First-principles data

formula	space group	theory	remark	result
triclinic Co<sub>2</sub>As<sub>2</sub>O<sub>7</sub> (cobalt pyroarsenate)	P-1	r2SCAN+U	-	hull distance 14 meV per atom; mass density 4.84 g/cc
Tl4Dy3ErS8	R-3m	r2SCAN+rVV10	4f levels left out	hull distance 0.0 meV per atom; mass density 7.03 g/cc; formation energy with SOC -1.703 eV/atom
trigonal Cs<sub>3</sub>BaPb<sub>2</sub>F<sub>9</sub>	P-3m1	r²SCAN	-	hull distance 40 meV per atom; cohesion energy 4.16 eV/atom; mass density 5.22 g/cc; formation energy with SOC -2.935 eV/atom
rhombohedral RhTe<sub>6</sub>Cl<sub>3</sub>	R-3c	r2SCAN+rVV10	-	hull distance 0.0 meV per atom; cohesion energy 2.97 eV/atom; mass density 5.58 g/cc; formation energy with SOC -0.480 eV/atom
NaTlCl2	R-3m	r2SCAN+rVV10	-	hull distance 34 meV per atom; cohesion energy 3.17 eV/atom; mass density 4.69 g/cc; formation energy with SOC -1.603 eV/atom
trigonal Cs<sub>3</sub>AgCo<sub>2</sub>Cl<sub>8</sub>	P-3m1	r2SCAN+U+rVV10	-	hull distance 27 meV per atom; mass density 3.57 g/cc
monoclinic CuAlTeSe	Cc	r²SCAN	-	hull distance 16 meV per atom; cohesion energy 3.64 eV/atom; mass density 5.06 g/cc; formation energy with SOC -0.566 eV/atom
orthorhombic Cs<sub>2</sub>ZnPb	Cmcm	r²SCAN	-	hull distance 0.0 meV per atom; cohesion energy 1.64 eV/atom; mass density 4.93 g/cc; formation energy with SOC -0.240 eV/atom
rhombohedral K<sub>2</sub>InVI<sub>6</sub>	R3	r2SCAN+U+rVV10	-	hull distance 111 meV per atom; mass density 4.30 g/cc; formation energy with SOC -0.973 eV/atom
monoclinic LaPdF<sub>7</sub>	P2<sub>1</sub>/c	r²SCAN	-	hull distance 0.0 meV per atom; cohesion energy 4.38 eV/atom; mass density 4.52 g/cc
tetragonal RbKGa<sub>3</sub>	I4/mmm	r²SCAN	-	hull distance 6 meV per atom; cohesion energy 2.24 eV/atom; mass density 3.89 g/cc
Na6OTe2	P-3m1	r²SCAN	-	hull distance 22 meV per atom; cohesion energy 2.72 eV/atom; mass density 3.25 g/cc; formation energy with SOC -1.178 eV/atom